First-principles data

Sr2SmCu2NbO8 (space group #140)
functional: r²SCAN
valence-band hole effective mass within the ab plane: 0.42 m_e